Simulation summary

With r2SCANh, of the electrons alone, at long wavelengths, we obtain for orthorhombic BaGa$_{2}$O$_{4}$ [Pna2$_{1}$, orthorhombic] a refractive index of 1.775 and an optical birefringence of 0.014. Calculations on tetragonal La$_{2}$MgRh$_{3}$Ga$_{4}$ [P$\bar{4}$m2, tetragonal] with r²SCAN yield a G-modulus of 16.3 GPa, a Young's modulus of 46.5 GPa, a Poisson ratio of 0.42, a ρ of 7.55 g/cm³, an inverse volume compressibility of 100 GPa and a universal anisotropy of 5.7. Calculations on tetragonal BaCoRhAs$_{2}$ [I$\bar{4}$m2, tetragonal] with r²SCAN yield a mean-field critical temperature of 540 K, a spin-wave bandwidth of 268 meV and a maximum spin wave speed c$_{max}$ of 78 km s⁻¹. Calculations on tetragonal CuIn$_{3}$Sb$_{2}$Te$_{2}$ [P$\bar{4}$m2, tetragonal] with r2SCAN+rVV10 yield a Cu-projected mean phonon frequency of 114 cm-1, an In-projected mean phonon frequency of 115 cm-1, a Sb-projected mean phonon frequency of 125 cm-1 and a Te-projected mean phonon frequency of 111 cm-1. Calculations on indium aluminum tin zinc oxide glass (Al/(In+Al+Sn+Zn) = 0.26, Sn/(In+Al+Sn+Zn) = 0.21, Zn/(In+Al+Sn+Zn) = 0.13) with r2SCAN with HSE06's shift (remark: a learned potential made the glass) yield a n (λ = 633 nm) of 1.982. With r²SCAN, we obtain for orthorhombic SrNi$_{2}$In [Pmma, orthorhombic] a Bader partial charge averaged over Sr sites of 1.28 e, a Bader partial charge averaged over Ni sites of -0.41 e and a Bader partial charge averaged over In sites of -0.46 e. With r²SCAN, we obtain for Na2CdO2 [P21/c] a density of states effective mass for electrons of 0.35 mₑ, an effective density of states in the conduction band at 300 K of 5.2e+18 cm^-3, an energy separation between the two lowest conduction bands of 2.16 eV, a hole effective mass m$_{p}$* of 4.1 mₑ, a hole DOS effective mass of 5.7 mₑ and a 300 K effective density of valence-band states N$_{V}$ of 3.5e+20 cm^-3. Calculations on orthorhombic HfZr$_{3}$C$_{2}$N$_{2}$ [Pmm2, orthorhombic] with HSE06 yield an electronic density of states near the Fermi level (within about 0.4 eV) of 0.188 states/eV per atom. With r2SCAN with HSE06 band edges, we obtain for magnesium at the copper position in orthorhombic HoCuS$_{2}$ [Pnma, orthorhombic] (growth conditions giving the lowest defect formation energy) a formation energy at the VBM for charge state +1 of -0.23 eV and a formation energy at the VBM for charge state 0 of 2.36 eV. Calculations on orthorhombic Au$_{6}$PbBi [Pmm2, orthorhombic] (constrained to the Au$_{6}$GaBi lattice) with PBEsol yield an electronic density of states near the Fermi level (within about 0.2 eV) of 0.296 states/eV per atom. Calculations on ullmannite-type PdSbS with r²SCAN yield a G-modulus of 37 GPa and a Young's modulus of 98 GPa. Calculations on tetragonal BaAuNiAs$_{2}$ [I$\bar{4}$m2, tetragonal] with r2SCAN+rVV10 yield an atomic volume of 21.5 Å³ per atom.